At the PET-OMat-S (machine-learned potential) level, W₃AlC₂ in P6₃/mmc shows a lowest optical-branch frequency at the BZ center (negative for an imaginary mode) of 38.24 cm-1.